Simulation summary

Formula & Symmetry & Theory & Result \\
\hline
Cs2Y2W3O13 & C2/c & DFT-r2SCAN & high-frequency relative permittivity 2.78; minimum optical phonon frequency at q = 0 10 cm-1; max. Gamma-point phonon frequency (incl. LO/TO splitting) 979 cm-1 \\
half-Heusler HfIrSb & F-43m, no. 216 & DFT-r2SCAN & high-frequency relative permittivity 14.17 \\